| Formula | Symmetry | System | Method | Result |
|---|---|---|---|---|
| tetragonal BaAg2Sn2 | I4/mmm | (001)-oriented surface, terminated by a half-occupied layer of Ba over Sn | r²SCAN | Δz of surface Ba (positive away from the slab center) -0.47 Å |
| monoclinic AgVOF4 | P2_1/c | (100)-oriented surface, terminated by F over AgO | r²SCAN | Δz of surface F (positive away from the slab center) -0.03 Å |
| Cu2(OH)3Cl | P21/m | (001) surface, ending in Cl over H | r2SCAN+rVV10 | Δz of surface Cl (positive away from the slab center) -0.11 Å |
| Sn3As2Se6 | P-3 | (10-11) surface, ending in Se over SnAs | r2SCAN+rVV10 | Δz of surface Se (positive away from the slab center) -0.14 Å |
| monoclinic Sc6Sb5Se | C2/m | (10-1)-oriented surface, terminated by Sc6Sb5Se over Sc6Sb5Se | r²SCAN | Δz of surface Sc (positive away from the slab center) -0.18 Å; Δz of surface Sb (positive away from the slab center) 0.18 Å; Δz of surface Se (positive away from the slab center) -0.06 Å |
| C15 GdRh2 | - | (111)-oriented surface, terminated by a half-occupied layer of Rh over Gd | r²SCAN | Δz of surface Rh (positive away from the slab center) -0.08 Å |
| U3Si2C2 | I4/mmm | (101) surface, ending in half a plane of U over U and C | r²SCAN | Δz of surface U (positive away from the slab center) -0.36 Å |
| trigonal BaRhIrO6 | P312 | (0001)-oriented surface, terminated by a half-occupied layer of Ba over 3 O | r²SCAN | Δz of surface Ba (positive away from the slab center) -0.48 Å |
| tetragonal zirconium(IV) oxide | P4_2/nmc | (001)-oriented surface, terminated by O over Zr | r²SCAN | Δz of surface O (positive away from the slab center) -0.04 Å |
| orthorhombic BiScO4 | Cmmm | (311)-oriented surface, terminated by O over O and BiSc | r²SCAN | Δz of surface O (positive away from the slab center) 0.21 Å |
| tetragonal LiBa2N | P4_2/nmc | (001)-oriented surface, terminated by Li over Ba | r2SCAN+rVV10 | Δz of surface Li (positive away from the slab center) -0.02 Å |
| monoclinic niobium(IV) oxide | C2/m | (100)-oriented surface, terminated by O over Nb | r²SCAN | Δz of surface O (positive away from the slab center) -0.19 Å |